First-principles data

## Ca2Au2Ga in No. 12
DFT (r2SCAN) results
real part of the relative permittivity at 633 nm: -8.2
optical dielectric constant (imaginary part, 633 nm): 14

## FeNi5Pd2 in No. 139
DFT (r2SCAN) results
real part of the relative permittivity at 633 nm: -19
optical dielectric constant (imaginary part, 633 nm): 23

## ZrPd9In2 in No. 123
DFT (r2SCAN) results
real part of the relative permittivity at 633 nm: 7.7
optical dielectric constant (imaginary part, 633 nm): 34

## YAg6Si2 in No. 123
DFT (r2SCAN) results
real part of the relative permittivity at 633 nm: -8.2
optical dielectric constant (imaginary part, 633 nm): 11

## Au8InAl2 in No. 12
DFT (r2SCAN) results
real part of the relative permittivity at 633 nm: -18
optical dielectric constant (imaginary part, 633 nm): 17

## SrNi4Zn8 in No. 139
DFT (r2SCAN) results
real part of the relative permittivity at 633 nm: -2.5
optical dielectric constant (imaginary part, 633 nm): 18

## lutetium polonide (LuPo) in No. 225
r2SCAN+rVV10 results
real part of the relative permittivity at 633 nm: -4.0
optical dielectric constant (imaginary part, 633 nm): 6.8

## Nb6ZnIn in No. 65
DFT (r2SCAN) results
real part of the relative permittivity at 633 nm: -0.32
optical dielectric constant (imaginary part, 633 nm): 32